Simulation summary

Th2TiO6 in P212121; r2SCAN+U; unit cell volume (Z = 4): 501.8 Å³
HfTi3C4 in C2/m; PET-OMat-S (machine-learned potential); unit cell volume: 173.3 Å³; number of formula units Z: 2
InGaSb2 in P3m1; PBEsol; unit cell volume: 126.2 Å³; number of atoms in the cell: 4
α-HGaO2 in Pnma; MACE-MPA-0 (machine-learned potential); unit cell volume: 136.5 Å³; number of atoms in the cell: 16
CaGe2P2 in R-3m, no. 166; LDA; unit cell volume (hexagonal axes, Z = 3): 293.7 Å³
CaLaIr4P4 (calcium lanthanum iridium phosphide) in P4/mmm, no. 123; PET-OMat-S (machine-learned potential); unit cell volume (Z = 1): 170.6 Å³
CuBa2TeO6 in I4/mmm, no. 139; r2SCAN+rVV10; unit cell volume: 268.6 Å³; number of atoms in the cell: 20; volume per atom: 13.43 Å³
Ca2PrZn intermetallic in I4/mmm, no. 139; r2SCAN+rVV10; unit cell volume (Z = 4): 521.4 Å³; volume per atom: 32.59 Å³